Simulation summary

Fe$_{9}$Pt (No. 187) (fixed Ru$_{9}$Pt cell) was studied in optB88-vdW, where its net magnetization equals 2.41 μB/atom.